DFT results

With the RPA on formation and cohesion (on PBEsol's orbitals), we obtain for Ba2CdAs2 (space group Cmc21) (remark: from grey As) a formation energy in the random phase approximation of -1.09 eV per atom.
Calculations on cubic lanthanum platinum antimonide LaPtSb (space group No. 216) with the RPA on formation and cohesion (on PBEsol's orbitals) yield a formation energy in the random phase approximation of -1.22 eV per atom.
With the RPA on formation and cohesion (on PBEsol's orbitals), we obtain for BaAl2Te4 (space group P4/nbm) a formation energy in the random phase approximation of -1.10 eV per atom and a cohesive energy E_coh from ACFDT-RPA of 3.49 eV per atom.
Calculations on cubic LiCa2In intermetallic (space group No. 225) with the RPA on formation and cohesion (on PBEsol's orbitals) (remark: from fcc In) yield a formation energy in the random phase approximation of -0.31 eV per atom.